DFT results

| formula | symmetry | functional | result |
|---|---|---|---|
| VCrBe4 | F-43m | r²SCAN | volume of the unit cell (Z = 4) 229.4 Å³; volume per atom 9.560 Å³ |
| HfTiN2 | P63/mmc | r²SCAN | unit cell volume (8 atoms) 84.16 Å³ |
| CaAg2SiSe2S2 | #5 | LDA | volume of the conventional unit cell (Z = 2) 339.3 Å³ |
| ZrRhAuZn | #119 | AM05 | conventional cell volume 127.3 Å³; number of formula units Z 2 |
| Li3Ca2SbO6 | #12 | HSE06 | conventional cell volume 278.9 Å³; number of formula units Z 2 |
| Ca4Al5Ge6 | #36 | r²SCAN | conventional cell volume (60 atoms) 1293 Å³; volume per atom 21.55 Å³ |
| Y4Rh4PbSi3 | #107 | PET-MAD-S 1.6 (machine-learned potential) | conventional cell volume (Z = 2) 480.7 Å³; volume per atom 20.03 Å³ |
| InGaSeS2 | #36 | r2SCAN+rVV10 | volume of the unit cell 466.8 Å³; number of atoms in the cell 20 |
| Ca3LaGaSb4 | #14 | r²SCAN | unit cell volume (72 atoms) 2264 Å³ |
| NiCu2 | #139 | optPBE-vdW | unit cell volume (Z = 2) 70.09 Å³ |
| Zr2BiS | R3m | r²SCAN | unit cell volume (hexagonal axes, Z = 3) 259.8 Å³ |
| CsLi2P | #59 | r²SCAN | cell volume V 201.2 Å³; number of atoms in the cell 8 |
| Sc2Ga2AlAs5 | #119 | LDA | unit-cell volume 483.4 Å³; number of formula units Z 2 |
| fluorite-type CoSi2 | - | PBE | unit cell volume 153.8 Å³; number of formula units Z 4 |
| HfTiCSb | #186 | HSE06 | unit cell volume 127.7 Å³; number of formula units Z 2 |
| Bi2Sr2CaCu2O8 (Bi2212) | #139 | PBE+D3(BJ) | unit cell volume (30 atoms) 429.5 Å³; volume per atom 14.32 Å³ |